{"compound": "La2RhPd3Si4", "space_group": "P-4m2", "method": "r2SCAN meta-GGA", "ΔE_f [eV per atom]": -0.96}
{"compound": "potassium tetrafluoroindate (KInF4)", "space_group": "Pnma, No. 62", "method": "r2SCAN meta-GGA", "hole mass parallel to the c-axis [m_e]": 5.7, "hole effective mass along a [m_e]": 8.0, "m*_h,b [m_e]": 12}
{"compound": "SrInNbO5", "space_group": "C2/c, No. 15", "method": "r2SCAN meta-GGA", "energy above hull (E_hull) [meV/atom]": 120, "energy of cohesion [eV per atom]": 5.76, "theoretical density [g cm⁻³]": 5.21}
{"compound": "trigonal tripotassium sodium diselenate", "method": "r2SCAN meta-GGA", "optical permittivity ε_opt": 2.43, "optical refractive index": 1.56, "birefringence δ": 0.020, "reflectance R (hν < E_g)": 0.048, "electronic polarizability α_e [Å³ per formula unit]": 17.0, "maximum polar-mode LO frequency ω_LO [1/cm]": 963}
{"compound": "HfZrMoNi", "space_group": "F-43m", "method": "r2SCAN meta-GGA", "average net Bader charge per Hf atom [e]": 1.19, "average net Bader charge per Zr atom [e]": 1.27, "average net Bader charge per Mo atom [e]": -1.29, "average net Bader charge per Ni atom [e]": -1.16}
{"compound": "Ba3VSe5", "space_group": "I4/mcm, No. 140", "method": "HSE06 hybrid DFT", "largest local spin magnetic moment μ_spin [Bohr magnetons]": 1.105}
{"compound": "TiCuGaGe", "space_group": "P4/nmm, No. 129", "method": "r2SCAN meta-GGA", "average net Bader charge per Ti atom [e]": 1.31, "average net Bader charge per Cu atom [e]": -0.22, "average net Bader charge per Ga atom [e]": -0.33, "average net Bader charge per Ge atom [e]": -0.76}
{"compound": "Sn2PoS6", "space_group": "P-31m, No. 162", "method": "r2SCAN+rVV10", "electron density-of-states effective mass [m_e]": 1.6, "conduction-band effective DOS at room temperature [cm⁻³]": 5e+19, "CB1–CB2 separation [eV]": 0.00, "hole mass [m_e]": 1.4, "valence band DOS mass [m_e]": 2.6, "effective valence band density of states (300 K) [cm⁻³]": 1e+20}
{"compound": "monoclinic hafnium oxide", "space_group": "P21/c, No. 14", "system": "(F_O–N_O) defect complex", "method": "r2SCAN meta-GGA", "metastable (5+/4+) thermodynamic transition level above the valence band edge [eV]": 0.29, "metastable (4+/3+) thermodynamic transition level above the valence band edge [eV]": 0.17, "metastable (3+/2+) thermodynamic transition level above the valence band edge [eV]": 0.81, "metastable (2+/+) thermodynamic transition level above the valence band edge [eV]": 0.78, "metastable (+/0) thermodynamic transition level above the valence band edge [eV]": 0.53}
{"compound": "V5Cr4Ni", "space_group": "P4/mmm, No. 123", "method": "r2SCAN meta-GGA", "V_zz at the Ni nucleus [×10²¹ V/m²]": -1.53, "EFG asymmetry (Ni)": 0.00, "magnitude of the Ni quadrupole coupling constant [MHz]": 6.01, "frequency of the uppermost Ni NQR line [MHz]": 3.00}
{"compound": "TaW6Mo", "space_group": "P4/mmm", "method": "r2SCAN meta-GGA", "bulk modulus K [GPa]": 299}
{"compound": "GaAl3PAs3", "space_group": "P3m1, No. 156", "system": "Cu_i^× defect, 32-atom cell, from the pure elements", "method": "r2SCAN meta-GGA", "defect formation enthalpy ΔH_f [eV]": 2.08}
{"compound": "pyroxene SrCoGe2O6", "system": "at 300 K", "method": "r2SCAN+U", "50% thermal conductivity accumulation frequency at 100 nm grain size [1/cm]": 74, "90% thermal conductivity accumulation frequency at 100 nm grain size [1/cm]": 215}
{"compound": "MoPt4Ni3", "space_group": "C2/m", "system": "Cu substituting for Ni (next to 4 Mo and 8 Pt), 1 in 12", "method": "DFT (PBEsol)", "remark": "doubtful: it relaxed to a cell whose proportions differ from the given one's by over 8%", "substitutional energy [eV]": 0.41}
{"compound": "Cs4U3PuS8", "space_group": "R-3m, No. 166", "method": "r2SCAN+rVV10", "magnitude of the U spin magnetic moment with spin-orbit coupling [Bohr magnetons]": 2.32, "magnitude of the Pu spin magnetic moment with spin-orbit coupling [Bohr magnetons]": 4.66, "total spin magnetization with SOC [μB per formula unit]": 7.71}
{"compound": "Pd5Ge", "space_group": "C2/m, No. 12", "method": "r2SCAN meta-GGA", "interband imaginary permittivity ε″ at 0.5 eV": 68, "interband imaginary permittivity ε″ at 0.75 eV": 47, "interband imaginary permittivity ε″ at 1 eV": 37, "interband imaginary permittivity ε″ at 1.25 eV": 31, "interband imaginary permittivity ε″ at 1.5 eV": 23, "interband imaginary permittivity ε″ at 2 eV": 16}